| Compound | Symmetry | Functional | Result |
|---|---|---|---|
| TlHS4 | P-1 | r²SCAN+rVV10 | field gradient Vzz (Tl) -8.39 ×10²¹ V/m²; field gradient's asymmetry (Tl) 0.35; field gradient Vzz (H) 1.69 ×10²¹ V/m²; field gradient's asymmetry (H) 0.16; quadrupole coupling size (H) 0.117 MHz; highest NQR line (H) 0.092 MHz |
| Nb2WRh9 | P4/mmm | r²SCAN | field gradient Vzz (Nb) 0.29 ×10²¹ V/m²; field gradient's asymmetry (Nb) 0.00; quadrupole coupling size (Nb) 2.27 MHz; highest NQR line (Nb) 0.379 MHz; field gradient Vzz (W) -1.25 ×10²¹ V/m²; field gradient's asymmetry (W) 0.00 |